Fe3Ni4Rh (Pmma) by r²SCAN => volume of the conventional unit cell 184.6 Å³, number of formula units Z 2
Sc5In2Pb2 (Cmce) by r²SCAN => volume of the conventional unit cell 884.2 Å³, number of atoms in the cell 36
HgZnTe2 (P3m1) by Stillinger-Weber (force field) => volume of the conventional unit cell 123.5 Å³, number of formula units Z 1, volume per atom 30.88 Å³
ScZrPtPd (F-43m) by GGA-PBEsol => unit cell volume 284.1 Å³, number of atoms in the cell 16, volume per atom 17.76 Å³
Ba2SiO4 (I4/mmm) by r²SCAN => volume of the unit cell 195.6 Å³, number of formula units Z 2
YMn2SiP (I4mm) by GGA-PBEsol => unit cell volume 144.8 Å³, number of formula units Z 2, volume per atom 14.48 Å³
rock salt hafnium(III) nitride (Fm-3m) by r²SCAN => unit cell volume (8 atoms) 92.68 Å³, volume per atom 11.59 Å³
CuZrO3 (P21/c) by r²SCAN => cell volume (20 atoms) 228.2 Å³, volume per atom 11.41 Å³
YClIBr (C2) by LDA => unit cell volume 548.7 Å³, number of formula units Z 4
PdPt3Ni4Ge2Ti2 (I4mm) by GGA-PBEsol => volume of the conventional unit cell 330.1 Å³, number of formula units Z 2
calcium monophosphide (P-62m) by HSE06+D3 => unit cell volume (Z = 6) 273.7 Å³, volume per atom 22.81 Å³
Ni2Nb9S6 (P-62m) by r²SCAN+rVV10 => cell volume V (Z = 1) 305.1 Å³